Calculations on KCoNp2S4 (space group Cmcm, no. 63) with r2SCAN shifted to the HSE06 gap yield a n∞ of 2.85, an electronic contribution to the dielectric constant of 8.15, a real part of the complex refractive index at 589 nm of 2.63, a Δn(λ → ∞) of 0.350, a birefringence at a wavelength of 589 nm of 0.353 and an E_onset (direct absorption, α = 1/μm) of 1.30 eV. With r2SCAN+rVV10 shifted to the HSE06 gap, we obtain for CsSr2Cl5 (space group Immm, no. 71) a n∞ of 1.67, an electronic contribution to the dielectric constant of 2.78, a real part of the complex refractive index at 589 nm of 1.69, a Δn(λ → ∞) of 0.012, a birefringence at a wavelength of 589 nm of 0.013 and an Abbe coefficient of 50. Calculations on Fe2TiO4 (space group C2/c, no. 15) with r2SCAN+U shifted to the HSE06 gap yield a n∞ of 2.27, an electronic contribution to the dielectric constant of 5.13, a real part of the complex refractive index at 589 nm of 2.57, a Δn(λ → ∞) of 0.053, a birefringence at a wavelength of 589 nm of 0.104 and an E_onset (direct absorption, α = 1/μm) of 2.14 eV. With r2SCAN+U shifted to the HSE06 gap, we obtain for K2NaMnF6 (space group I4/mmm, no. 139) a n∞ of 1.45, an electronic contribution to the dielectric constant of 2.10, a real part of the complex refractive index at 589 nm of 1.46, a Δn(λ → ∞) of 0.052, a birefringence at a wavelength of 589 nm of 0.055 and an Abbe coefficient of 59. With r2SCAN+rVV10 shifted to the HSE06 gap, we obtain for SrMg5Sb4 (space group P-3m1, no. 164) a n∞ of 3.16, an electronic contribution to the dielectric constant of 9.97, a real part of the complex refractive index at 589 nm of 3.94, a Δn(λ → ∞) of 0.095, a birefringence at a wavelength of 589 nm of 0.378 and an E_onset (direct absorption, α = 1/μm) of 2.00 eV. Calculations on Li2SrZrO4 (space group I-42m) with r2SCAN shifted to the HSE06 gap yield a n∞ of 1.84, an electronic contribution to the dielectric constant of 3.39, a real part of the complex refractive index at 589 nm of 1.87, a Δn(λ → ∞) of 0.034, a birefringence at a wavelength of 589 nm of 0.036 and an Abbe coefficient of 44. With r2SCAN shifted to the HSE06 gap, we obtain for SrBr2·H2O (space group Pnma, no. 62) a n∞ of 1.78, an electronic contribution to the dielectric constant of 3.17, a real part of the complex refractive index at 589 nm of 1.81, a Δn(λ → ∞) of 0.017, a birefringence at a wavelength of 589 nm of 0.018 and an Abbe coefficient of 37. With r2SCAN shifted to the HSE06 gap, we obtain for AgTa(AsO4)2 (space group P-3m1, no. 164) a n∞ of 1.87, an electronic contribution to the dielectric constant of 3.49, a real part of the complex refractive index at 589 nm of 1.90, a Δn(λ → ∞) of 0.065, a birefringence at a wavelength of 589 nm of 0.066 and an Abbe coefficient of 35. With r2SCAN+rVV10 shifted to the HSE06 gap, we obtain for Rb2ZrCl4F2 (space group C2/m) a n∞ of 1.69, an electronic contribution to the dielectric constant of 2.87, a real part of the complex refractive index at 589 nm of 1.72, a Δn(λ → ∞) of 0.101, a birefringence at a wavelength of 589 nm of 0.116 and an Abbe coefficient of 37. Calculations on La3BiSe6 (space group Cmc2_1, no. 36) with r2SCAN+rVV10 shifted to the HSE06 gap yield a n∞ of 2.81, an electronic contribution to the dielectric constant of 7.87, a real part of the complex refractive index at 589 nm of 3.32, a Δn(λ → ∞) of 0.235, a birefringence at a wavelength of 589 nm of 0.443 and an E_onset (direct absorption, α = 1/μm) of 2.17 eV. With r2SCAN+U shifted to the HSE06 gap, we obtain for GdV(PO4)2 (space group C2, no. 5) a n∞ of 1.77, an electronic contribution to the dielectric constant of 3.12, a real part of the complex refractive index at 589 nm of 1.79, a Δn(λ → ∞) of 0.082, a birefringence at a wavelength of 589 nm of 0.093 and an Abbe coefficient of 49. With r2SCAN+U+rVV10 shifted to the HSE06 gap, we obtain for AgMnCl5 (space group Cc) a n∞ of 2.38, an electronic contribution to the dielectric constant of 5.64, a real part of the complex refractive index at 589 nm of 2.69, a Δn(λ → ∞) of 0.226, a birefringence at a wavelength of 589 nm of 0.782 and an E_onset (direct absorption, α = 1/μm) of 1.54 eV. With r2SCAN shifted to the HSE06 gap, we obtain for Tc(SeO3)2 (space group P2_1/c, no. 14) a n∞ of 1.97, an electronic contribution to the dielectric constant of 3.87, a real part of the complex refractive index at 589 nm of 2.03, a Δn(λ → ∞) of 0.137, a birefringence at a wavelength of 589 nm of 0.169 and an Abbe coefficient of 18. With r2SCAN+rVV10 shifted to the HSE06 gap, we obtain for Cs4CdCl6 (space group R-3c, no. 167) a n∞ of 1.66, an electronic contribution to the dielectric constant of 2.75, a real part of the complex refractive index at 589 nm of 1.68, a Δn(λ → ∞) of 0.008, a birefringence at a wavelength of 589 nm of 0.009 and an Abbe coefficient of 44. In the lab, it shows a refractive index of 1.74 (at 589 nm, middle principal value). Calculations on TlTbS2 (space group R-3m, no. 166) with r2SCAN+rVV10 shifted to the HSE06 gap yield a n∞ of 2.58, an electronic contribution to the dielectric constant of 6.68, a real part of the complex refractive index at 589 nm of 2.76, a Δn(λ → ∞) of 0.072, a birefringence at a wavelength of 589 nm of 0.090 and an E_onset (direct absorption, α = 1/μm) of 3.21 eV. With r2SCAN+U shifted to the HSE06 gap, we obtain for Ni2Fe3P6TeO24 (space group R3, no. 146) a n∞ of 1.85, an electronic contribution to the dielectric constant of 3.41, a real part of the complex refractive index at 589 nm of 1.93, a Δn(λ → ∞) of 0.021, a birefringence at a wavelength of 589 nm of 0.048 and an E_onset (direct absorption, α = 1/μm) of 2.68 eV.